{"formula": "Pt3P2", "sg": "P-4m2", "xc": "DFT-PBEsol", "E_f [eV/atom]": -0.30}
{"formula": "TiFeP", "sg": "P6̄2m, hexagonal", "xc": "DFT-r2SCAN", "E_f [eV/atom]": -1.00}